Simulation summary

Q: What does optB88-vdW give for orthorhombic lanthanum orthotantalate (remark: doubtful: it includes the strain energy of another functional's geometry)?
A: The energy per atom referenced to the Pbca structure is -14.20 meV atom⁻¹.